| Crystal | Symmetry | Theory | Result |
|---|---|---|---|
| hexagonal TaNb$_{5}$C$_{6}$ | P$\bar{6}$m2 | PET-OMAD-S (machine-learned potential) | unit cell volume 135.9 Å³; number of atoms in the cell 12 |
| trigonal Pt$_{4}$Cu$_{3}$AgSb$_{8}$ | P$\bar{3}$m1 | MACE-MPA-0 (machine-learned potential) | volume of the unit cell (16 atoms) 343.4 Å³ |
| monoclinic Al$_{5}$GaSb$_{6}$ | Cm | r²SCAN | volume of the unit cell (24 atoms) 706.6 Å³ |
| rhombohedral PbSnO$_{2}$ | R3m | PET-MAD-S 1.6 (machine-learned potential) | unit-cell volume (hexagonal axes, Z = 3) 222.2 Å³; volume per atom 18.51 Å³ |
| rhombohedral TlAlO$_{2}$ | R$\bar{3}$c | r²SCAN | unit cell volume (hexagonal axes) 713.3 Å³; number of atoms in the cell 48 |
| tetragonal Ti$_{4}$MoAl$_{3}$ | P4/mmm | SevenNet-l3i5 (machine-learned potential) | unit-cell volume 128.5 Å³; number of atoms in the cell 8 |
| MnI2 | P-3m1 | HSE | cell volume 114.9 Å³; number of atoms in the cell 3 |
| Sc4Sb3AsO12 | R3m | r²SCAN | cell volume V (hexagonal axes, Z = 3) 884.0 Å³ |
| monoclinic Ti$_{4}$AuZn | C2/m | PW91 | conventional cell volume 201.1 Å³; number of atoms in the cell 12 |
| Rb2MgCdF6 | Fm-3m | r²SCAN | conventional cell volume 602.8 Å³; number of formula units Z 4 |
| orthorhombic Ni$_{4}$VSi$_{3}$ | Cmm2 | OFR2 | unit cell volume 179.9 Å³; number of atoms in the cell 16 |
| zinc-blende BN | - | GGA-PBEsol | volume of the unit cell 46.96 Å³; number of atoms in the cell 8 |
| tetragonal Zr$_{4}$TiAg | P4/mmm | r²SCAN | volume of the conventional unit cell (Z = 1) 127.3 Å³; volume per atom 21.21 Å³ |
| tetragonal Tl$_{2}$HgSiSe$_{4}$ | I$\bar{4}$2m | GGA-PBEsol | unit cell volume 418.9 Å³; number of atoms in the cell 16; volume per atom 26.18 Å³ |
| cubic NaCa$_{3}$Y$_{4}$Ir$_{16}$ | P$\bar{4}$3m | r²SCAN | conventional cell volume 424.1 Å³; number of atoms in the cell 24 |
| monoclinic Ba$_{16}$W$_{7}$PoO$_{40}$ | Cm | HSE | unit cell volume (Z = 2) 1985 Å³ |
| rhombohedral Na$_{5}$Ca$_{2}$ | R$\bar{3}$m | GGA-PBEsol | cell volume (hexagonal axes) 802.4 Å³; number of atoms in the cell 21 |
| trigonal BeMgO$_{2}$ | P3m1 | GGA-PBE | cell volume V (12 atoms) 115.3 Å³; volume per atom 9.609 Å³ |
| monoclinic Hf$_{2}$WAl$_{2}$Ga | C2/m | HSE | cell volume V 208.0 Å³; number of atoms in the cell 12 |
| SrCu2Sb2 | P4/nmm | PET-OMAD-S (machine-learned potential) | cell volume V 217.4 Å³; number of atoms in the cell 10; volume per atom 21.74 Å³ |
| orthorhombic InTaN$_{2}$ | Ima2 | r²SCAN | conventional cell volume 273.9 Å³; number of formula units Z 4; volume per atom 17.12 Å³ |
| cubic Ca$_{2}$ZrTaO$_{6}$ | Fm$\bar{3}$m | r²SCAN | volume of the unit cell 532.0 Å³; number of formula units Z 4 |
| orthorhombic Cs$_{2}$Cd$_{3}$Te$_{4}$ | Ibam | r2SCAN+rVV10 | cell volume V 1365 Å³; number of atoms in the cell 36 |
| orthorhombic RuSe$_{2}$ | Pnnm | PET-MAD-S 1.6 (machine-learned potential) | cell volume V (6 atoms) 110.5 Å³; volume per atom 18.41 Å³ |
| ZrTi3N4 | C2/m | GFN1-xTB (tight binding) | volume of the conventional unit cell 151.2 Å³; number of atoms in the cell 16 |
| MgOF | C2/m | HSE | conventional cell volume (Z = 4) 118.6 Å³ |
| trigonal In$_{3}$Al$_{3}$P$_{5}$As | P3m1 | PET-OMAD-S (machine-learned potential) | volume of the conventional unit cell 279.0 Å³; number of atoms in the cell 12; volume per atom 23.25 Å³ |
| tetragonal VMoS$_{5}$ | I4mm | PET-OMAD-S (machine-learned potential) | unit cell volume 410.5 Å³; number of formula units Z 2 |
| Pb2HfTiO6 | Pmm2 | GGA-PBEsol | unit cell volume 133.8 Å³; number of formula units Z 1; volume per atom 13.38 Å³ |
| rhombohedral Cs$_{3}$Hf$_{3}$Ge$_{3}$SbO$_{16}$ | R3m | r2SCANh | cell volume (hexagonal axes, 78 atoms) 1639 Å³ |
| monoclinic SmPO$_{4}$ | P2$_{1}$/c | r²SCAN | cell volume V (Z = 4) 285.1 Å³ |
| Ca2CoO4 | Fd-3m | r2SCAN+U | volume of the unit cell 737.5 Å³; number of atoms in the cell 56; volume per atom 13.17 Å³ |